First-principles data

When PdAg2Bi (F-43m) is calculated with DFT (r2SCAN), the density of states at the Fermi level is 0.26 per eV per atom.